DFT results

Compound  Symmetry  Method  Result
WSeTe  Pm  PBE+D3(BJ)  volume of the conventional unit cell (12 atoms) 275.1 Å³
cubic cadmium sulphide  F-43m  CHGNet 0.3.0 (machine-learned potential)  unit cell volume 209.6 Å³; number of formula units Z 4
Hf2FeP2  P-3m1  r2SCAN+rVV10  unit cell volume 154.9 Å³; number of formula units Z 2
LaTi2Ga4  I4/mmm  DFT (r2SCAN)  cell volume 260.7 Å³; number of formula units Z 2